Simulation summary

Compound; Space group; Theory; Remark; Result
WFe2Pt3; P4/mmm, #123; DFT (r2SCAN); -; "number of 5d electrons per tungsten atom in filled states 4.9; E_F-referenced center of mass of the occupied W 5d partial DOS -3.32 eV; number of 3d electrons per iron atom in filled states 6.5; E_F-referenced center of mass of the occupied Fe 3d partial DOS -3.40 eV; number of 5d electrons per platinum atom in filled states 8.9; E_F-referenced center of mass of the occupied Pt 5d partial DOS -4.21 eV"
Y8Sn3SbTe4; R-3m, #166; r2SCAN+rVV10; -; "number of 5s electrons per antimony atom in filled states 1.5; E_F-referenced center of mass of the occupied Sb 5s partial DOS -9.73 eV; number of 5p electrons per antimony atom in filled states 3.9; E_F-referenced center of mass of the occupied Sb 5p partial DOS -2.76 eV; number of 5s electrons per tellurium atom in filled states 1.7; E_F-referenced center of mass of the occupied Te 5s partial DOS -12.33 eV"
Zn4Se3Te; P3m1; PET-MAD-S 1.6 (machine-learned potential); -; "elastic stiffness c44 23.69 GPa; VRH Poisson's ratio 0.289; longitudinal sound speed in the polycrystalline material 4.171 km s⁻¹; speed of sound (shear waves, polycrystal) 2.273 km s⁻¹; θ_D from elastic constants 261.0 K"
ordered Sr0.7Ca0.3; C2/m, #12; DFT (r2SCAN); metallic, and in good metals electrons carry most of the heat; "bulk modulus divided by modulus of rigidity 1.66; longitudinal sound velocity 3.28 km s⁻¹; transverse sound velocity 1.89 km s⁻¹; average sound speed v_avg 2.10 km s⁻¹; Debye characteristic temperature 168 K; minimum lattice thermal conductivity κ_min 0.28 W m-1 K-1"
CaAuGaAl2; I4mm; PET-OMat-S (machine-learned potential); without LO-TO splitting; highest-frequency Γ mode without LO–TO splitting 278 cm⁻¹
Lu2Cr3O12; Fddd, #70; r2SCANh; -; total magnetic moment per atom 0.00 μ_B/atom
iron digermanide; I4/mcm, #140; vdW-DF3-opt2; in its own antiferromagnetic order; total magnetic moment per atom 0.00 μ_B/atom
TlCaVBr6; C2/c, #15; r2SCAN+U+rVV10 shifted to the HSE06 gap; -; "calculated absorption onset relative to the band gap 0.25 eV; photon energy hν at the 10 per micron onset of direct absorption 3.72 eV; 589 nm absorption coefficient due to k-conserving transitions 0.098 per μm; photovoltaic efficiency limit of a 0.5 μm film from direct optical transitions 15.9 %"
potassium thioantimonate; Cmc2_1, #36; revPBE+D3; -; ΔE_f -0.98 eV per atom
Cd2AuZn3; R-3m, #166; PET-OMat-S (machine-learned potential); -; "elastic stiffness c44 31.12 GPa; VRH Poisson's ratio 0.379; longitudinal sound speed in the polycrystalline material 3.212 km s⁻¹; speed of sound (shear waves, polycrystal) 1.418 km s⁻¹; θ_D from elastic constants 182.5 K"
Rb2PuTa2O7; I4/mmm, #139; r2SCAN+U; -; "ratio of absorption cross-section to particle volume for a small sphere suspended in water at wavelengths of 400 to 700 nm 2.6 μm²/μm³; ratio of absorption cross-section to particle volume for a small sphere suspended in water at wavelengths of 700 to 1350 nm 14 μm²/μm³"
Ag2InGaTe4; I-42m; DFT (PBEsol); -; incompressibility 47 GPa